Crystal	Symmetry	Case	Theory	Remark	Result	expt.
Ti2Co4GaAl	P4/mmm	P4/mmm order with 33% unlike pairs	DFT-PBEsol	-	density of states within about 0.4 eV of the Fermi level 0.736 states/eV per atom; energy relative to the P4/mmm order with 100% unlike pairs 89.93 meV/atom	-
trigonal LaAu2AgAl2	P-3m1, trigonal	neutral gold antisite on the aluminum site, 24 atoms/cell	DFT-r2SCAN	-	density of states within about 0.4 eV of the Fermi level 0.442 states/eV per atom	-
orthorhombic Ca3YLu2Co6	Cmmm, orthorhombic	-	vdW-DF-cx	-	density of states within about 0.4 eV of the Fermi level 1.540 states/eV per atom	-
rhombohedral Ti2Ta2Ru3Cu	R3m, rhombohedral	-	optB88-vdW	-	density of states within about 0.4 eV of the Fermi level 0.816 states/eV per atom	-
hexagonal Ca2Cu3Ge	P63/mmc, hexagonal	neutral missing copper atom, 36 atoms/cell	DFT-PBEsol	-	density of states within about 0.4 eV of the Fermi level 0.398 states/eV per atom	-
trigonal ZrTi4Se10	P-3m1, trigonal	-	HSE06+D3(BJ)	-	density of states within about 0.4 eV of the Fermi level 0.162 states/eV per atom	-
hexagonal ZrTiCSe	P-6m2, hexagonal	neutral interstitial zirconium, 32 atoms/cell	DFT-HSE06	-	density of states within about 0.4 eV of the Fermi level 0.310 states/eV per atom	-
Heusler LiIrGa2	-	-	DFT-r2SCAN	-	density of states within about 0.4 eV of the Fermi level 0.390 states/eV per atom	-
monoclinic GeSi5C6	Cm, monoclinic	substitutional aluminum impurity at the silicon site (site 4 of 5), 6.67% Al doping	SCAN+rVV10	-	density of states within about 0.4 eV of the Fermi level 0.062 states/eV per atom	-
tetragonal MgFeSn	P4/nmm, tetragonal	90-degree spiral spin configuration	BLYP	-	density of states within about 0.4 eV of the Fermi level 0.841 states/eV per atom; largest spin moment on one atom 2.453 μB; energy relative to the parallel start 89.45 meV per Fe atom	-
W2NbCN2	Imm2	on the lattice of Ta2NbCN2	DFT-PBEsol	-	density of states within about 0.4 eV of the Fermi level 0.378 states/eV per atom	-
hexagonal Ba3MnN3	P63/m, hexagonal	-	DFT-r2SCAN	doubtful: the cells may be in different spin or electronic states, so their differences needn't come from the stated change	density of states within about 0.4 eV of the Fermi level 0.392 states/eV per atom; spin polarisation near the Fermi level 54.20 %; largest spin moment on one atom 1.204 μB	-
tetragonal Y2Sc4Ge3O2	I4/mmm, tetragonal	-	r2SCAN+D3(BJ)-ATM	-	density of states within about 0.4 eV of the Fermi level 0.491 states/eV per atom	-
tetragonal TaMn5Al4	P4/mmm, tetragonal	substitutional rhenium impurity at the manganese site (site 2 of 3), 1/20 substitution	DFT-PBEsol	-	density of states within about 0.4 eV of the Fermi level 0.870 states/eV per atom; spin polarisation near the Fermi level -60.79 %; net spin moment of the cell 28.91 μB; largest spin moment on one atom 2.293 μB	-
Ca3Al4Sn2	P31m	-	r2SCAN+D3(BJ)-ATM	-	density of states within about 0.4 eV of the Fermi level 0.314 states/eV per atom	-
cubic MnCo2Ge	Fm-3m, cubic	-	DFT (LDA)	-	density of states within about 0.4 eV of the Fermi level 0.481 states/eV per atom; spin polarisation near the Fermi level 37.31 %; largest spin moment on one atom 2.857 μB	ordered moment 3.61 μB (for Mn, spin moment, neutron scattering)
orthorhombic IrCoNi4Al6	Fmm2, orthorhombic	substitutional zinc impurity at the aluminum site (next to 6 Al, 2 Co, 2 Ir and 4 Ni), 1/12 substitution	DFT-HSE06	-	density of states within about 0.4 eV of the Fermi level 0.294 states/eV per atom	-
trigonal Ta5MoN6	P31m, trigonal	substitutional arsenic impurity at the nitrogen site (next to 5 Ta), 1/18 substitution	DFT-HSE06	-	density of states within about 0.4 eV of the Fermi level 0.208 states/eV per atom	-
cubic Ti3Sn	Pm-3m, cubic	substitutional zinc impurity at the tin site, 25% Zn doping	DFT-PBEsol	-	density of states within about 0.4 eV of the Fermi level 1.354 states/eV per atom	-
TaWMo2Se8	P-6m2	+3% biaxial strain in the (0001) plane	DFT-r2SCAN	-	density of states within about 0.4 eV of the Fermi level 0.198 states/eV per atom	-
cubic Au4GeSb3	Pm-3m, cubic	neutral missing gold atom (next to 6 Sb), 32 atoms/cell	LAK	-	density of states within about 0.4 eV of the Fermi level 0.426 states/eV per atom	-
monoclinic Al6Te5Se3	Pm, monoclinic	-	SG4	-	density of states within about 0.4 eV of the Fermi level 0.199 states/eV per atom	-
cubic CaAu2In	Fm-3m, cubic	substitutional gallium impurity at the gold site, 1/16 substitution	rMS-RPBEl	-	density of states within about 0.4 eV of the Fermi level 0.364 states/eV per atom	-
monoclinic SnNbPt2Se8	P2/m, monoclinic	-	r2SCAN+rVV10	-	density of states within about 0.4 eV of the Fermi level 0.267 states/eV per atom; shear modulus (Hill average) 19.63 GPa; Young's modulus (Hill average) 50.01 GPa; Poisson's ratio (Hill average) 0.274	-
trigonal Hf9Cd3CN2	P-3m1, trigonal	at the lattice parameters of Ti9Cd3CN2	DFT-HSE06	-	density of states within about 0.4 eV of the Fermi level 0.339 states/eV per atom	-
Ta3Ge	I-4	+3% biaxial strain in the (001) plane, other dimensions held	DFT-PBEsol	-	density of states within about 0.4 eV of the Fermi level 0.680 states/eV per atom; energy relative to the unstrained cell 42.92 meV/atom; mean in-plane stress, positive in tension 12.75 GPa	-
Ti2Se3Te	P-6m2	on the lattice of Mo2Se3Te	DFT (LDA)	-	density of states within about 0.4 eV of the Fermi level 0.661 states/eV per atom	-
trigonal ScCu8Sn3	P3m1, trigonal	neutral missing tin atom (next to 12 Cu and 4 Sn), 36 atoms/cell	MS-PBEl	-	density of states within about 0.4 eV of the Fermi level 0.344 states/eV per atom	-
monoclinic Mn3PdPt2Ni6	C2/m, monoclinic	-	WC	-	density of states within about 0.4 eV of the Fermi level 1.092 states/eV per atom; spin polarisation near the Fermi level 10.91 %; largest spin moment on one atom 3.392 μB	-
tetragonal BaZn3Ga4	P4/mmm, tetragonal	-	HISS	doubtful	density of states within about 0.4 eV of the Fermi level 0.297 states/eV per atom	-
trigonal MnFeW2P4	P-3m1, trigonal	1/1 SL	WC	-	density of states within about 0.4 eV of the Fermi level 0.604 states/eV per atom; spin polarisation near the Fermi level -6.92 %; largest spin moment on one atom 1.615 μB	-
tetragonal LaGa6	P4/nbm, tetragonal	-	DFT-r2SCAN	-	density of states within about 0.4 eV of the Fermi level 0.230 states/eV per atom	-